delta′-NbN in P63/mmc by PBEsol => cell volume V 41.49 Å³, number of atoms in the cell 4, volume per atom 10.37 Å³
h-terbium indate by r²SCAN+D4 => conventional cell volume 420.9 Å³, number of formula units Z 6, volume per atom 14.03 Å³
orthorhombic copper(II) nitrate in Cmc2$_{1}$ by r²SCAN+U+rVV10 => cell volume V 929.5 Å³, number of atoms in the cell 72, volume per atom 12.91 Å³
ideal β-cristobalite germanium dioxide in Fd$\bar{3}$m by PBEsol+D3(BJ) => volume of the conventional unit cell 512.8 Å³, number of formula units Z 8
chalcopyrite copper aluminum disulfide by optB88-vdW => conventional cell volume (Z = 4) 300.0 Å³
orthorhombic lithium metasilicate in Cmc2$_{1}$ by AM05 => volume of the unit cell 239.5 Å³, number of formula units Z 4, volume per atom 9.980 Å³
trigonal YInAs$_{2}$ in P3m1 by r²SCAN => cell volume (4 atoms) 108.8 Å³, volume per atom 27.21 Å³
Ca4BiTe2Br in I4/mmm by HSE06 => cell volume V (Z = 2) 520.0 Å³
trigonal TiMnTe$_{4}$ in P$\bar{3}$m1 by rev-vdW-DF2 => unit cell volume 154.2 Å³, number of atoms in the cell 6
tetragonal Ba$_{2}$Mg in I4/mcm by MACE-MPA-0 (machine-learned potential) => unit-cell volume 605.0 Å³, number of formula units Z 4
tetragonal MgPb$_{2}$Zn$_{2}$Se$_{5}$ in I$\bar{4}$m2 by LDA => volume of the unit cell (Z = 2) 553.9 Å³, volume per atom 27.69 Å³
Al4PAs2Sb in Pmm2 by r²SCAN => unit-cell volume 189.8 Å³, number of formula units Z 1